Computed values

Calculations on FeTa2S6 in Cm with r2SCAN+rVV10 (remark: without LO-TO splitting) yield a highest phonon wavenumber at q = 0 (without LO–TO splitting) of 414 cm^-1.

Calculations on ordered LiCl0.5I0.5 in I-42d (-3% biaxial strain in the (001) plane) with PBE0 yield a calculated Eg (direct) of 6.312 eV.

Calculations on orthorhombic Ag2BaSnS4 (010) with a rhombohedral InSe (0001) overlayer with r2SCAN+rVV10 with HSE06 band edges yield a hole barrier from InSe into Ag2BaSnS4 of -0.431 eV and an electron barrier from Ag2BaSnS4 into InSe of -0.627 eV.

Calculations on KLaSiSe4 in P21 with HSE06 yield a calculated bandgap of 3.10 eV.

With r2SCAN+rVV10, we obtain for NaTa2Te4 in C2/m a cell volume per atom of 26.8 Å³ per atom.

With HSE06+SOC, we obtain for conduction electrons in trirutile zinc tantalate a maximum S²σ/τ at 300 K of 17 ×10¹⁰ W/(m K² s), a maximum S²σ/τ at 600 K of 38 ×10¹⁰ W/(m K² s) and a maximum S²σ/τ at 900 K of 51 ×10¹⁰ W/(m K² s).

With B1WC, we obtain for ordered Mg0.5Cd0.5Te0.5S0.5 in Pm (+3.6% shear strain between [001] and [010]) a calculated bandgap of 1.99 eV.

Calculations on LiSrFeF6 in P21/c with r2SCAN+U yield a magnitude of CQ(Sr) of 13.8 MHz, a highest nuclear quadrupole resonance frequency of strontium of 2.30 MHz, a principal EFG component Vzz at the Fe site of 0.99 ×10²¹ V/m² and a ηQ(Fe) of 0.85.